Computed values

the barium nickel molybdenum oxide BaNiMo2O8 (#148) was studied in r2SCAN+U shifted to the HSE06 gap, where its ordinary index no at 589 nm (E ⊥ c) equals 2.13 and its n (E ∥ c, λ = 589 nm) equals 2.06.

Within r2SCAN+U, the cesium magnesium plutonium fluoride CsMgPuF6 (#74) is found to have a mean net atomic charge of Cs from Bader analysis of 0.93 e, a mean net atomic charge of Mg from Bader analysis of 1.79 e, a mean net atomic charge of Pu from Bader analysis of 2.33 e and a mean net atomic charge of F from Bader analysis of -0.84 e.

the lithium hafnium vanadium sulfide Li3HfV2S6 (#12) was studied in DFT-r2SCAN, where its electron m* (∥ b) equals 14 m_0 and its electron effective mass along a direction 6° from [100] equals 30 m_0.

the lanthanum rhodium hydride LaRhH6 (#166) was studied in DFT-HSE06, where its calculated energy gap equals 2.69 eV.

Within r2SCAN + spin-orbit coupling, the vanadium silver antimonide VAgSb (#129) is found to have an orbital moment of V for c-axis magnetisation of -0.010 Bohr magnetons.

the strontium gold aluminum oxide Sr6AuAl7O16 (#122) was studied in DFT-r2SCAN, where its formation enthalpy equals -3.16 eV atom⁻¹.

Sr3LaMnCrO8 (#38) was studied in DFT-r2SCAN, where its average spin moment per Mn atom including induced moments equals 2.89 Bohr magnetons and its average spin moment per Cr atom including induced moments equals 2.9 Bohr magnetons.

the ruthenium aluminum silicide Ru4Al3Si (#166) was studied in DFT-r2SCAN, where its imaginary dielectric function ε2 (interband only) at 0.5 eV equals 25, its imaginary dielectric function ε2 (interband only) at 0.75 eV equals 6.8, its imaginary dielectric function ε2 (interband only) at 1 eV equals 3.3, its imaginary dielectric function ε2 (interband only) at 1.25 eV equals 2.1, its imaginary dielectric function ε2 (interband only) at 1.5 eV equals 1.6 and its imaginary dielectric function ε2 (interband only) at 2 eV equals 2.8.

Sr-122 (SrFe2As2) (#139) was studied in DFT-r2SCAN, where its imaginary dielectric function ε2 (interband only) at 0.5 eV equals 6.4, its imaginary dielectric function ε2 (interband only) at 0.75 eV equals 6.9, its imaginary dielectric function ε2 (interband only) at 1 eV equals 5.8, its imaginary dielectric function ε2 (interband only) at 1.25 eV equals 10, its imaginary dielectric function ε2 (interband only) at 1.5 eV equals 22 and its imaginary dielectric function ε2 (interband only) at 2 eV equals 16.

Sc2O2Se (#70) was studied in DFT-r2SCAN, where its NN Sc–O separation equals 2.09 Å and its NN Sc–Se separation equals 2.82 Å.

Within r2SCAN+rVV10, the cesium lanthanum cerium selenide Cs3La2CeSe6 (#12) is found to have a calculated energy gap of 0.93 eV.

KTl3(SeO3)2 (#164) was studied in DFT-r2SCAN, where its conduction-band density-of-states effective mass equals 3.1 m_0, its conduction-band effective DOS at 300 K equals 1.4e+20 per cm³, its energy distance from the lowest conduction band to the next equals 0.19 eV, its effective mass of holes equals 1.8 m_0, its DOS effective mass m*_DOS (holes) equals 8.5 m_0 and its Nv at 300 K equals 6.2e+20 per cm³.

the Ti-Mo compound Ti4Mo3 (#8) (+2% equibiaxial strain in (010)) was studied in SOGGA, where its DOS near EF (about ±0.2 eV) equals 1.226 states/eV per atom.

Ba3(BO3)As (P63/mmc) was studied in DFT-r2SCAN, where its mean Bader basin volume V_Bader of Ba equals 27.3 Å3, its mean Bader basin volume V_Bader of B equals 1.9 Å3, its mean Bader basin volume V_Bader of As equals 51.5 Å3 and its mean Bader basin volume V_Bader of O equals 16.4 Å3.

the rubidium lithium cadmium fluoride RbLi2Cd2F7 (#139) was studied in r2SCAN shifted to the HSE06 gap, where its absorption threshold for vertical transitions at α = 1 μm⁻¹ equals 7.05 eV, its calculated absorption onset relative to the band gap equals 1.61 eV, its absorption threshold for vertical transitions at α = 10 μm⁻¹ equals 7.49 eV, its 589 nm absorption coefficient due to k-conserving transitions equals 0.00 per μm and its photovoltaic efficiency limit of a 0.5 μm film from direct optical transitions equals 0.0 %.

the rubidium sodium manganese oxide Rb2NaMnO4 (#11) was studied in r2SCAN+U, where its magnitude of CQ(Mn) equals 3.12 MHz and its max. NQR freq. (Mn) equals 0.835 MHz.

NaAlPH (P63mc) (at 10 GPa) was studied in AK13, where its relative permittivity εr (electronic contribution, averaged over directions) equals 4.707, its n_avg (long-wavelength limit, mean over directions) equals 2.170 and its Δn (ne − no) equals -0.393.

the Np-Ga compound NpGa2 (#191) was studied in DFT (LDA), where its DOS near EF (about ±0.4 eV) equals 1.760 states/eV per atom, its spin polarization around the Fermi energy equals 32.05 % and its maximum site-projected spin moment equals 3.319 Bohr magnetons.

Within r2SCAN+rVV10 with HSE06 band edges, the K2SiF6(110)/La2Si2O7(011) heterojunction is found to have a valence-band edge of K2SiF6 above that of La2Si2O7 of -3.46 eV and a conduction-band edge of K2SiF6 above that of La2Si2O7 of -0.21 eV.

GaAlTeS (#156) was studied in rev-vdW-DF2, where its lowest Γ-point phonon frequency excluding acoustic modes (imaginary reported as negative) equals 68.23 1/cm.

the nickel rhodium germanide Ni2RhGe (#123) was studied in DFT-r2SCAN, where its volume magnetization μ0M equals 0.23 T and its P(EF) equals -27 %.

Within DFT-HSE06, the barium zirconium titanium oxide Ba4Zr3TiO12 (#107) is found to have a calculated energy gap of 4.15 eV.

Within DFT-r2SCAN, Sc2Ir5GeSi2 (P4/mbm) is found to have a DOS at the Fermi level of 0.29 per eV per atom.

the Cr-Ni-Ru compound Cr2Ni6Ru (#12) was studied in DFT-r2SCAN, where its magnitude of CQ(Ru) equals 56.6 MHz and its max. NQR freq. (Ru) equals 16.6 MHz.